Calculations on In4BP5 (R3m) with PET-OMAD-S (machine-learned potential) yield a cell volume (hexagonal axes, Z = 3) of 678.1 Å³ and a volume per atom of 22.60 Å³.
Calculations on Ba (I4/mmm) with DFT-PBEsol yield a cell volume V (2 atoms) of 117.1 Å³.
With DFT (LDA), we obtain for the magnesium manganese arsenide MgMnAs2 (R3m) a conventional cell volume (hexagonal axes, 12 atoms) of 260.1 Å³.
Calculations on the copper silver indium sulfide CuAgIn2S4 (I-4) with DFT-HSE06 yield a volume of the unit cell (Z = 2) of 369.6 Å³.